Ti3Mo2Ni (space group P4/mmm) was studied in PET-OMat-S (machine-learned potential), where its unit cell volume (Z = 1) equals 90.66 Å³ and its volume per atom equals 15.11 Å³.
SiF₂ (space group Pnma, #62) was studied in r2SCAN+rVV10, where its unit cell volume equals 169.2 Å³, its number of formula units Z equals 4 and its volume per atom equals 14.10 Å³.
SmAgAs₂ (space group Pnma, #62) was studied in r2SCAN meta-GGA, where its unit cell volume equals 341.3 Å³ and its number of atoms in the cell equals 16.
huntite-type GdFe₃(BO₃)₄ was studied in revPBE+D3 (remark: D3 may have made this false), where its unit cell volume (hexagonal axes, Z = 3) equals 612.6 Å³ and its volume per atom equals 10.21 Å³.
Mn₂GeTaSe₆ (space group R3̄m, #166) was studied in r2SCAN+rVV10, where its unit cell volume (hexagonal axes, 30 atoms) equals 656.7 Å³.
Within PET-OMat-S+D3(BJ) (machine-learned potential), AlGa₅N₆ (space group P31m, #157) is found to have a unit cell volume of 135.8 Å³ and a number of atoms in the cell of 12.
IrCu₂Al₃ (space group P3̄m1, #164) was studied in HSE03+SOC, where its unit cell volume (6 atoms) equals 79.82 Å³.
CrMo₃Ru₂ (space group R3̄m, #166) was studied in HSE12s, where its unit cell volume (hexagonal axes, Z = 3) equals 256.7 Å³.
HfTi₂Te₆ (space group P3̄1c, #163) was studied in r2SCAN+D3(BJ), where its unit cell volume (Z = 2) equals 505.6 Å³.
Within GGA-PBEsol, InAl₂AsSb₂ (space group P3m1, #156) is found to have a unit cell volume (6 atoms) of 172.4 Å³ and a volume per atom of 28.73 Å³.
Within r2SCAN+U, Na2Ni3RuO8 (space group C2/m) is found to have a unit cell volume (Z = 2) of 326.5 Å³ and a volume per atom of 11.66 Å³.
Within DFT-LDA, HfSnSe₄ (space group P2/m, #10) is found to have a unit cell volume of 145.6 Å³, a number of atoms in the cell of 6 and a volume per atom of 24.27 Å³.
Ba₃Zn₂Sn₄ (space group C2/m, #12) was studied in HSE06 hybrid DFT, where its unit cell volume (Z = 2) equals 593.3 Å³.
Mg₂NaAlSe₄ (space group I4̄2m, #121) was studied in HSE06 hybrid DFT, where its unit cell volume equals 422.1 Å³ and its number of atoms in the cell equals 16.
Within r2SCAN+rVV10, YZrGe2 (space group Pmn21) is found to have a unit cell volume (8 atoms) of 163.8 Å³ and a volume per atom of 20.47 Å³.
perite PbBiO₂Cl was studied in BEEF-vdW, where its unit cell volume (20 atoms) equals 419.8 Å³.
Within r2SCAN+D3(BJ), cubic double perovskite Sr2WCdO6 (space group Fm-3m) is found to have a unit cell volume of 551.7 Å³ and a number of atoms in the cell of 40.
Within GGA-PBEsol, MgCdCu4 (space group I-4m2) is found to have a unit cell volume of 167.7 Å³, a number of formula units Z of 2 and a volume per atom of 13.98 Å³.
Within r2SCAN+D3(BJ)-ATM, NaLi₂AgI₄ (space group I4̄, #82) is found to have a unit cell volume of 562.9 Å³ and a number of atoms in the cell of 16.
ordered Ba₀.₂₅Ca₀.₇₅Au (space group P2/c, #13) was studied in GGA-PBE, where its unit cell volume equals 446.7 Å³ and its number of atoms in the cell equals 16.
ordered Cd₀.₅Hg₀.₅Te (space group P3m1, #156) was studied in RPBE, where its unit cell volume equals 148.8 Å³, its number of atoms in the cell equals 4 and its volume per atom equals 37.20 Å³.
Mg₆Bi₂N (space group Fm3̄m, #225) was studied in r2SCAN meta-GGA, where its unit cell volume equals 736.6 Å³ and its number of formula units Z equals 4.
Na₂LiAg₃C₆ (space group R32, #155) was studied in r2SCAN meta-GGA, where its unit cell volume (hexagonal axes) equals 710.1 Å³ and its number of atoms in the cell equals 36.
ZnGa2SeS3 (space group P1) was studied in r2SCAN meta-GGA, where its unit cell volume (7 atoms) equals 152.4 Å³.